## V₂Co₃Al (space group P4/mmm)
HISS results
remark: doubtful
unit cell volume: 74.45 Å³
number of formula units Z: 1
volume per atom: 12.41 Å³

## Zr2CS MAX phase (space group P63/mmc)
PBEsol results
unit cell volume (Z = 2): 120.1 Å³
volume per atom: 15.01 Å³

## KNa₅O₃ (space group P4/nmm)
r2SCAN results
unit cell volume (Z = 2): 262.8 Å³

## demicheleite-(Br) (bismuth sulfobromide)
optB86b-vdW results
unit cell volume: 327.5 Å³
number of atoms in the cell: 12

## ScAlCO (space group P63mc)
PET-MAD-S 1.6 (machine-learned potential) results
unit cell volume: 92.82 Å³
number of atoms in the cell: 8
volume per atom: 11.60 Å³

## Mg₂PI (space group P3m1)
SCAN results
unit cell volume (4 atoms): 100.3 Å³
volume per atom: 25.08 Å³

## Tl₄GaCl₅ (space group I4)
PBE results
unit cell volume (20 atoms): 678.4 Å³
volume per atom: 33.92 Å³

## VNbGe4 (space group C2/m)
HSE06 results
unit cell volume (Z = 2): 182.4 Å³
volume per atom: 15.20 Å³

## ScAuC (space group P6₃mc)
PBE results
unit cell volume (6 atoms): 91.83 Å³

## RuCoNi₂Si₈ (space group R-3m)
HSE06 results
unit cell volume (hexagonal axes, 36 atoms): 473.6 Å³

## MgZn2Te3 (space group P3m1)
PBEsol results
unit cell volume (12 atoms): 356.2 Å³

## Ta₂NbW₃C₅ (space group P1)
PET-MAD-S 1.6 (machine-learned potential) results
unit cell volume: 124.7 Å³
number of atoms in the cell: 11

## Ba2SiTe4 (space group P21/m)
r2SCAN+rVV10 results
unit cell volume (Z = 2): 519.1 Å³

## Li₂C₂N₂TeSe (space group P3m1)
PBEsol results
unit cell volume: 412.1 Å³
number of formula units Z: 2

## CaBiF₆ (space group R-3)
SevenNet-l3i5 (machine-learned potential) results
remark: doubtful
unit cell volume (hexagonal axes, Z = 3): 528.9 Å³

## Ta₃V₂C₅ (space group I4/mmm)
PBEsol results
unit cell volume: 204.2 Å³
number of atoms in the cell: 20

## SrY₄Se₅ (space group C2/m)
PBEsol results
unit cell volume: 481.2 Å³
number of atoms in the cell: 20
volume per atom: 24.06 Å³

## Cs₃InI₄ (space group R3m)
r2SCAN+rVV10 results
unit cell volume (hexagonal axes): 1086 Å³
number of atoms in the cell: 24
volume per atom: 45.27 Å³

## In₃Au₂Co₂Sb₃ (space group P3m1)
PBEsol results
unit cell volume: 205.4 Å³
number of atoms in the cell: 10

## Na₂LiFeH₆ (space group Fm-3m)
r2SCAN results
unit cell volume (Z = 4): 355.4 Å³
volume per atom: 8.886 Å³

## SnGe₂Si (space group C2/c)
r2SCAN results
unit cell volume: 792.6 Å³
number of formula units Z: 8
volume per atom: 24.77 Å³

## Ti₃Cr₃GaGe₂ (space group P-6)
r2SCAN results
unit cell volume: 135.8 Å³
number of atoms in the cell: 9

## Ti2NbPd8 (space group C2/m)
r2SCAN+D3(BJ)-ATM results
unit cell volume: 331.0 Å³
number of formula units Z: 2

## CdLaPt₂Al₂ (space group P-3m1)
PBEsol results
unit cell volume: 116.6 Å³
number of atoms in the cell: 6